r²SCAN predicts that K3Ir9In3Sn8 (R32) has a total magnetization per formula unit of 0.00 μ_B.
r²SCAN gives PtRh₂Fe₆ (P3̄m1) a total magnetization per formula unit of 20.69 μ_B.
LDA gives AlFe (Imma) (remark: other calculations of this phase find no net moment) a total magnetization per formula unit of 1.69 μ_B.
r²SCAN predicts that NiMgNa₂As₂ (P4/nmm) has a total magnetization per formula unit of 0.00 μ_B.
r²SCAN+U gives norsethite-type BaMnC₂O₆ (R3̄m) a total magnetization per formula unit of 0.00 μ_B.
r²SCAN gives CoTaHfSi₂ (I4̄m2) (remark: another spin order may be lower) a total magnetization per formula unit of 2.08 μ_B.
PBEsol predicts that DyCa₂O₃ (P3̄m1) (remark: another spin order may be lower) has a total magnetization per formula unit of 4.50 μ_B.
AM05 predicts that NiNbO4 (P2/c) has a total magnetization per formula unit of 1.00 μ_B.
PBEsol gives Mn6GaAl (Cmmm) (remark: another spin order may be lower) a total magnetization per formula unit of 3.04 μ_B.
r²SCAN predicts that CaPdC₂O₆ (R3̄) has a total magnetization per formula unit of 0.00 μ_B.
r²SCAN+U predicts that Cu₂MgP₂O₈ (P2₁/c) has a total magnetization per formula unit of 0.00 μ_B.
r²SCAN predicts that Cs2Ni3HfF12 (R-3m) (remark: another spin order may be lower) has a total magnetization per formula unit of 2.00 μ_B.
r²SCAN gives Mg2GeSe4 (Pnma) a total magnetization per formula unit of 0.00 μ_B.
r²SCAN predicts that SnIr₅RhScB (Imm2) has a total magnetization per formula unit of 0.00 μ_B.
PBEsol gives AlCuCo (F4̄3m) a total magnetization per formula unit of 0.00 μ_B.
r²SCAN predicts that PdSe (P4₂/m) has a total magnetization per formula unit of 0.00 μ_B.
r²SCAN predicts that MgNbCo2 (Fm-3m) (remark: other calculations of this phase find no net moment) has a total magnetization per formula unit of 1.02 μ_B.
r²SCAN gives Mn7Ni2Al7 (Pmmm) (remark: the magnetic order is undecided) a total magnetization per formula unit of 11.53 μ_B.
r²SCAN gives VZrSi (P4/nmm) (remark: the magnetic order is undecided) a total magnetization per formula unit of 0.00 μ_B.
HSE06+D3 gives AlInTe₂ (I4/mcm) a total magnetization per formula unit of 0.00 μ_B.
optB86b-vdW gives ZrCl (P-3m1) a total magnetization per formula unit of 0.00 μ_B.
r²SCAN-L predicts that Al₂Co₂Ir₂FeHf (P4̄m2) (remark: another spin order may be lower) has a total magnetization per formula unit of 5.99 μ_B.
r²SCAN predicts that Be₂Si₂As₃P (C2) has a total magnetization per formula unit of 0.00 μ_B.
r²SCAN+rVV10 predicts that Y2SnSe5 (Pbam) has a total magnetization per formula unit of 0.00 μ_B.